- Mo₂GaC MAX phase in P6₃/mmc: PBEsol with the coupling to phonons Sommerfeld coefficient γ 9.00 mJ/(mol K²)